First-principles data

r²SCAN + spin-orbit coupling gives CaMgGe in Pnma (remark: The undoped crystal's own electrons and holes change the coefficient by 10 μV/K or more up to 10¹⁸ per cm³ at 300 K, up to 10¹⁹ at 600 K and up to 10²⁰ at 900 K, and the second set's often at heavier doping and lower temperature too. Those values, of which some even have their sign reversed, hang on the gap, and on giving electrons and holes the same relaxation time. r2SCAN usually makes a gap too narrow. HSE06 gives these bands a gap of 0.27 eV) a undoped conductivity over relaxation time (c, 600 K) of 0.96 ×10¹⁸ per Ω m s and a undoped conductivity over relaxation time (c, 900 K) of 3.2 ×10¹⁸ per Ω m s.
DFT (r2SCAN) predicts that Ta3W in Immm has a highest phonon frequency of 189 cm-1, a mean phonon frequency of 137 cm-1, a Debye temperature of the mean phonon frequency of 264 K, a widest phonon gap of 0 cm-1, a zero point energy of 25.6 meV/atom and an isochoric specific heat at 298 K of 0.132 J/(g K).
In experiments on PbSO3 (Pnma), the density is 6.468 g/cm³ and the formation enthalpy is -657 kJ/mol, or -1.36 eV/atom (298.15 K). DFT (r2SCAN) gives PbSO3 in Pnma an energy above hull of 98 meV/atom, a cohesive energy of 4.26 eV/atom, a density of 6.43 g/cm³ and a formation energy with spin-orbit coupling of -1.325 eV/atom.
DFT (r2SCAN) predicts that VP4 in C2/c has a formation energy of -0.4 eV/atom.